r2SCAN gives FeRu₃ (Pmm2, #25) an energy above hull of 78 meV/atom, a cohesive energy of 5.81 eV/atom, a states at Fermi level of 0.77 per eV per atom, an unenhanced Sommerfeld coefficient of 7.28 mJ/(mol K²) and a density of 11.35 g/cm³. r2SCAN predicts that wurtzite magnesium monoxide (MgO) has a vibrational entropy (50 K) of 0.8 J/(mol K), a vibrational entropy (100 K) of 4.6 J/(mol K), a vibrational entropy (200 K) of 16.6 J/(mol K), a vibrational entropy (298 K) of 29.2 J/(mol K), a vibrational entropy (600 K) of 58.2 J/(mol K) and a vibrational entropy (1000 K) of 82.4 J/(mol K). In the lab, MgO (Fm-3m) shows a standard entropy of 6.4 cal/(mol K) (298 K, low-temperature heat capacity). r2SCAN gives Cu₂TiSn (Pmmn, #59) an energy above hull of 104 meV/atom, a cohesive energy of 4.01 eV/atom, a states at Fermi level of 0.60 per eV per atom, an unenhanced Sommerfeld coefficient of 5.68 mJ/(mol K²), a density of 7.77 g/cm³ and a formation energy with spin-orbit coupling of -0.080 eV/atom. r2SCAN predicts that Er₃Ni₁₃B₂ (P6/mmm, #191) has an energy above hull of 3 meV/atom, a states at Fermi level of 0.50 per eV per atom, an unenhanced Sommerfeld coefficient of 21.2 mJ/(mol K²), a density of 9.64 g/cm³ and a net moment without 4f moments of 0.00 μB per formula unit.